r2SCAN run on Pt2MgCa2 (space group C2/c, monoclinic) finished: CIELAB lightness L* = 78, CIELAB red-green coordinate a* = -1, b* = 10, C* value in CIELAB color space = 10
r2SCAN run on Ga2Pt4Ca (space group P42/mnm, tetragonal) finished: CIELAB lightness L* = 79, CIELAB red-green coordinate a* = -3, b* = 1, C* value in CIELAB color space = 3
r2SCAN run on HfNi2Cu (space group Pmmn) finished: CIELAB lightness L* = 78, CIELAB red-green coordinate a* = 1, b* = 2, C* value in CIELAB color space = 2
r2SCAN run on AlGa8Zn2 (space group C2/m, monoclinic) finished: CIELAB lightness L* = 90, CIELAB red-green coordinate a* = -1, b* = -2, C* value in CIELAB color space = 3